DFT results

r2SCAN with HSE06 band edges gives a TiAl₃ contact on GaN(0001̄) (remark: this method failed its lab check) an n-type Schottky barrier of 0.22 eV and a p-type Schottky barrier of 2.93 eV.
r2SCAN meta-GGA predicts that LaNbIr₂Al [I4̄m2] has a compression modulus of 155 GPa.
r2SCAN+rVV10 with HSE06 band edges predicts that O at the Se position in SrTeSe₂ [Pm] (2c site (-0.01, 0.25, 0.65), most favorable growth conditions for this defect) (remark: further charges may be stable) has a formation energy with the Fermi level at midgap of 1.17 eV.
r2SCAN+rVV10 shifted to the HSE06 gap predicts that Li₃PmHo₂Te₆ [C2/m] has a refractive index n (λ → ∞) of 2.78, an optical dielectric constant of 7.73, a refractive index at 589 nm of 3.19, a birefringence in the long-wavelength limit of 0.134, a Δn(589 nm) of 0.267 and a direct absorption onset at α = 1 μm⁻¹ of 2.74 eV.
DFT (PBEsol) predicts that AlB₃N₄ [P4̄3m] (remark: doubtful) has a thermodynamic Grüneisen parameter γth at room temperature of 0.938.
HSE06 hybrid DFT predicts that KTlZnF₄ [I4mm] has a calculated VBM–CBM gap of 5.2 eV.
r2SCAN+rVV10 gives CsAgBe2Cl6 [C2/c] an average Bader charge of Cs of 0.90 e, an average Bader charge of Ag of 0.61 e, an average Bader charge of Be of 1.72 e and an average Bader charge of Cl of -0.82 e.
r2SCAN+rVV10 gives Tl₂CaO₂ [R3̄m] (300 K) a third- to second-order force ratio F3/F2 in percent at classical thermal displacements of 22, a % of heat-carrying phonon scattering from 4ph processes of 14 and a tunnelling contribution as a percentage of thermal conductivity of 4.